{"formula": "Tl2MgSiSe4", "sg": "I-42m, #121", "xc": "r²SCAN+rVV10", "G-modulus [GPa]": 15, "Young's modulus of elasticity [GPa]": 39}
{"formula": "Cu2InAlSeS3", "sg": "P1, #1", "xc": "r2SCAN meta-GGA", "remark": "signs depend on the cell's orientation", "d11 coefficient for second-harmonic generation [pm/V]": -2.72, "d14 coefficient for second-harmonic generation [pm/V]": 1.44, "d13 coefficient for second-harmonic generation [pm/V]": -1.37, "d12 coefficient for second-harmonic generation [pm/V]": -0.28}
{"formula": "La9Cu4Pd5O18", "sg": "P4/mmm, #123", "xc": "r2SCAN meta-GGA", "bulk modulus [GPa]": 147}
{"formula": "monoclinic ZrO2", "sg": "P2_1/c, #14", "case": "H_i–La_Zr center", "xc": "r2SCAN meta-GGA", "E(+1/0) - E_VBM [eV]": -0.03, "E(0/-2) - E_VBM [eV]": 3.32}
{"formula": "YTl2BiSe2S2", "sg": "P2/m, #10", "xc": "HSE06 hybrid DFT", "remark": "doubtful: it includes the strain energy of another functional's geometry", "mixing energy relative to YTl2BiS4 and YTl2BiSe4 in the P2/m structure [meV per atom]": -1.904}
{"formula": "ordered Hf0.5Zr0.5Cu", "sg": "P4mm, #99", "xc": "DFT-LDA", "mean atomic volume [Å3/atom]": 16.1}
{"formula": "Ba3Cu2Fe2O5Se2", "sg": "I4/mmm, #139", "xc": "r2SCAN meta-GGA", "average spin moment per Fe atom including induced moments [μB]": 4.8}
{"formula": "trigonal Ti3O(0001) on α-Mg3Sb2(0001)", "xc": "r²SCAN+rVV10", "remark": "this method failed a lab check: work of separation", "work per unit area to separate the interface into two free surfaces [J m-2]": 2.16}
{"formula": "HfSnPtSe6", "sg": "Cm, #8", "case": "in the TiSnPtSe6 lattice", "xc": "r²SCAN+D3(BJ)", "frequency of the lowest Γ-point optical mode (negative values denote imaginary frequencies) [1/cm]": 47.83}
{"formula": "AgI", "sg": "F-43m", "xc": "B3LYP", "calculated band gap [eV]": 2.75, "experimental value": "band gap = 2.8 eV (zincblende)"}
{"formula": "CaY3Mg2", "sg": "P4/mmm, #123", "xc": "r2SCAN meta-GGA", "remark": "metallic, and in good metals electrons carry most of the heat", "Debye characteristic temperature [K]": 267, "minimum lattice thermal conductivity κ_min [W/mK]": 0.54}
{"formula": "HoP3O9", "sg": "Cc, #9", "xc": "r2SCAN meta-GGA", "P–O nearest-neighbor distance [Å]": 1.48, "Ho–O nearest-neighbor distance [Å]": 2.21}
{"formula": "FrLiPo", "sg": "P4/nmm", "case": "neutral Fr vacancy, 24-atom cell, from the pure elements", "xc": "DFT (PBEsol)", "formation enthalpy [eV]": 2.28}
{"formula": "Cr2P5O16", "sg": "P2/c", "xc": "r2SCAN meta-GGA", "bulk modulus [GPa]": 47}
{"formula": "full-Heusler NbNi2Ga", "xc": "r2SCAN meta-GGA", "frequency of the lowest Γ-point optical mode (negative values denote imaginary frequencies) [1/cm]": 126.1}
{"formula": "V3Fe4Al", "sg": "Pmmm, #47", "xc": "r2SCAN meta-GGA", "interband ε2 at 3 eV": 25, "interband ε2 at 5 eV": 8.8}
{"formula": "cubic MgAg(111) on cubic LaRh2(111)", "xc": "r²SCAN+rVV10", "work per unit area to separate the interface into two free surfaces [J m-2]": 2.40, "shortest interfacial contact distance [Å]": 2.45, "contact potential Vc [eV]": 0.39}
{"formula": "LuPu2O6", "sg": "Immm", "xc": "r²SCAN+U", "orbital-resolved DOS at EF for Lu 5d (eV⁻¹ per Lu atom)": 0.011, "orbital-resolved DOS at EF for Lu 4f (eV⁻¹ per Lu atom)": 0.003, "orbital-resolved DOS at EF for Pu 6d (eV⁻¹ per Pu atom)": 0.006, "orbital-resolved DOS at EF for Pu 5f (eV⁻¹ per Pu atom)": 0.32, "orbital-resolved DOS at EF for O 2p (eV⁻¹ per O atom)": 0.063}
{"formula": "TaNb3As2P2", "sg": "Cm", "xc": "PET-MAD-S 1.6 (machine-learned potential)", "mean atomic volume [Å3/atom]": 16.7}
{"formula": "Ni3Sn4", "sg": "C2/m, #12", "xc": "r2SCAN meta-GGA", "C33 [GPa]": 186, "C44 [GPa]": 68.3, "C66 [GPa]": 50.6}
{"formula": "BaAg2SiTe2Se2", "sg": "C2", "xc": "r²SCAN+rVV10 and r²SCAN", "C44 [GPa]": 19.3, "C55 [GPa]": 12.3, "C66 [GPa]": 7.8, "C15 [GPa]": -11.8, "C25 [GPa]": -3.8, "C35 [GPa]": -7.1}
{"formula": "CaY2MgO", "sg": "P4/mmm, #123", "xc": "r2SCAN meta-GGA", "R at λ = 450 nm [%]": 53, "R at λ = 550 nm [%]": 49, "R at λ = 633 nm [%]": 48, "R at λ = 650 nm [%]": 47}
{"formula": "Yb(CH3ON)2(HCO2)3", "sg": "C2, #5", "xc": "r2SCAN meta-GGA", "energy above the ground-state hull [meV per atom]": 120, "cohesive energy [eV per atom]": 4.75, "ρ [g/cc]": 2.73, "formation energy per atom including spin-orbit coupling [eV per atom]": -1.016}
{"formula": "NiIn2SnO6", "sg": "R3, #146", "xc": "r²SCAN+U and HSE06", "remark": "signs depend on the cell's orientation", "e11 coefficient [C/m²]": 0.02, "e14 coefficient [C/m²]": 0.13, "e15 coefficient [C/m²]": 0.03, "e22 coefficient [C/m²]": 0.12, "e31 coefficient [C/m²]": -0.19, "e33 coefficient [C/m²]": -0.85}